## ordered Ta0.5Nb0.5C in Pmm2, no. 25
PBEsol results
unit cell volume (4 atoms): 45.37 Å³

## VRh2Al3 in P4/mmm
r²SCAN results
volume of the unit cell (6 atoms): 82.20 Å³

## BaGeN2 in I-42d, no. 122
r²SCAN results
cell volume V: 252.3 Å³
number of formula units Z: 4
volume per atom: 15.77 Å³

## LaNbSn2 in I41/amd, no. 141
r²SCAN results
unit cell volume (64 atoms): 1748 Å³
volume per atom: 27.32 Å³

## Y2NiF8 in C2/m
r²SCAN+rVV10 results
unit cell volume (22 atoms): 281.5 Å³
volume per atom: 12.80 Å³

## Mg17La2 in P63/mmc
PBE results
unit cell volume: 942.9 Å³
number of atoms in the cell: 38

## ordered W0.5Mo0.5B2 in R3m, no. 160
PET-MAD-S 1.6 (machine-learned potential) results
cell volume (hexagonal axes): 164.4 Å³
number of atoms in the cell: 18
volume per atom: 9.134 Å³

## Sc2Sn in P4/nmm, no. 129
r²SCAN results
unit cell volume: 143.4 Å³
number of formula units Z: 2